Simulation summary

## tetragonal MnAlSi (space group P4/nmm, tetragonal)
r2SCAN meta-GGA results
theoretical density: 4.37 g cm⁻³
energy above the convex hull of competing phases: 40 meV per atom
cohesion energy: 4.11 eV/atom
Fermi-level density of states: 0.30 per eV per atom